Simulation summary

crystal	space group	case	method	result	measured
cubic double perovskite strontium aluminum tantalate (Sr2AlTaO6)	-	-	r2SCAN	constant-volume heat capacity at 50 K 32 J/(mol K); constant-volume heat capacity at 100 K 85 J/(mol K); constant-volume heat capacity at 200 K 155 J/(mol K); constant-volume heat capacity at 298 K 192 J/(mol K); constant-volume heat capacity at 600 K 231 J/(mol K); constant-volume heat capacity at 1000 K 242 J/(mol K)	-
δ′-niobium nitride (NbN)	-	-	PET-OMAD-S (machine-learned potential)	entropy at 298.15 K 32.44 J/(mol K)	NbN (phase not stated): standard entropy = 8.25 cal/(mol K) (298 K)
spinel zinc ferrite (ZnFe2O4)	Fd3̄m	-	r2SCAN+U	constant-volume heat capacity at 50 K 14.7 J/(mol K); constant-volume heat capacity at 100 K 49.0 J/(mol K); constant-volume heat capacity at 200 K 106.4 J/(mol K); constant-volume heat capacity at 298 K 135.1 J/(mol K); constant-volume heat capacity at 600 K 163.1 J/(mol K); constant-volume heat capacity at 1000 K 170.1 J/(mol K)	heat capacity = 140 J/(mol K) (spinel)
hexagonal molybdenum disilicide (MoSi2)	-	-	PBEsol	entropy at 298.15 K 60.21 J/(mol K)	MoSi2 (I4/mmm): standard entropy = 67.8 J/(mol K)
monoclinic FeCuZn₄	C2/m	-	r2SCAN	distance to the convex hull 63 meV per atom; cohesive energy per atom 2.42 eV/atom; DOS at the Fermi level 0.33 per eV per atom; γ_bare 4.68 mJ/(mol K²); crystal density 8.11 g/cc	-
tetragonal tungsten disilicide (WSi2)	-	-	r2SCAN	specific heat capacity at 300 K 0.269 J/(g K); electronic heat capacity 0.3 J/(mol K)	-
LaTiIr2Zn	I-4m2	-	r2SCAN	distance to the convex hull 60 meV per atom; cohesive energy per atom 5.60 eV/atom; DOS at the Fermi level 0.48 per eV per atom; γ_bare 5.65 mJ/(mol K²); crystal density 11.01 g/cc; spin-orbit-corrected formation energy per atom -0.720 eV/atom	-
tetragonal FeRu₄Al₃	P4/mmm	-	r2SCAN	distance to the convex hull 0.0 meV per atom; cohesive energy per atom 5.64 eV/atom; DOS at the Fermi level 0.63 per eV per atom; γ_bare 11.84 mJ/(mol K²); crystal density 8.55 g/cc	-
triclinic BaS₉	P1	element: Ba	r2SCAN, harmonic, at constant volume	harmonic heat capacity CV at 298 K (r2SCAN) 222 J/(mol K)	-
trigonal Hf₂ZrVN₄	P3m1	in the Hf₂ZrTaN₄ lattice	PBEsol+DMFT	γ 15.728 mJ/(mol K²)	-
monoclinic Sr₂PuRuO₆	P2₁/c	-	r2SCAN	distance to the convex hull 31 meV per atom; cohesive energy per atom 5.71 eV/atom; DOS at the Fermi level 0.13 per eV per atom; γ_bare 3.2 mJ/(mol K²); crystal density 7.39 g/cc; spin-orbit-corrected formation energy per atom -2.713 eV/atom	-
tetragonal CuAu₅Bi₄	I4	-	r2SCAN	distance to the convex hull 54 meV per atom; cohesive energy per atom 2.98 eV/atom; DOS at the Fermi level 0.43 per eV per atom; γ_bare 10.1 mJ/(mol K²); crystal density 13.81 g/cc; spin-orbit-corrected formation energy per atom 0.078 eV/atom	-
monoclinic SnSbP	Cm	-	r2SCAN+rVV10	distance to the convex hull 98 meV per atom; cohesive energy per atom 3.21 eV/atom; DOS at the Fermi level 0.20 per eV per atom; γ_bare 1.44 mJ/(mol K²); crystal density 5.60 g/cc; spin-orbit-corrected formation energy per atom 0.059 eV/atom	-
Fe2RuZnC	P4/mmm	-	r2SCAN	distance to the convex hull 135 meV per atom; cohesive energy per atom 4.85 eV/atom; DOS at the Fermi level 0.54 per eV per atom; γ_bare 6.30 mJ/(mol K²); crystal density 8.24 g/cc	-
orthorhombic Dy(SeO₃)Cl	Pnma	-	r2SCAN	constant-volume heat capacity at 50 K 35.4 J/(mol K); constant-volume heat capacity at 100 K 69.6 J/(mol K); constant-volume heat capacity at 200 K 103.8 J/(mol K); constant-volume heat capacity at 298 K 120.6 J/(mol K); constant-volume heat capacity at 600 K 139.8 J/(mol K); constant-volume heat capacity at 1000 K 145.8 J/(mol K)	-
tetragonal Co₃InAl₂	P4/mmm	-	PBEsol+DMFT	γ 11.196 mJ/(mol K²)	-